Simulation summary

At the r2SCAN level, Lu₃GaSe₂ (No. 71) shows an EFG tensor eigenvalue V_zz for Ga of 6.43 ×10²¹ V/m², an EFG asymmetry parameter η at the Ga site of 0.43, a magnitude of the Ga quadrupole coupling constant of 26.6 MHz, a Ga NQR frequency ν_NQR (highest line) of 13.7 MHz, an EFG tensor eigenvalue V_zz for Se of -1.58 ×10²¹ V/m² and an EFG asymmetry parameter η at the Se site of 0.69.
At the r2SCAN level, Hf₄RuRh₃ (No. 139) shows an EFG tensor eigenvalue V_zz for Hf of 5.15 ×10²¹ V/m², an EFG asymmetry parameter η at the Hf site of 0.13, a magnitude of the Hf quadrupole coupling constant of 420 MHz, a Hf NQR frequency ν_NQR (highest line) of 89.8 MHz, an EFG tensor eigenvalue V_zz for Ru of -0.09 ×10²¹ V/m² and an EFG asymmetry parameter η at the Ru site of 0.00.